Computed values

| compound | symmetry | method | formation energy per atom [eV per atom] |
|---|---|---|---|
| PtAuF6 | P-1 | r2SCAN | -1.31 |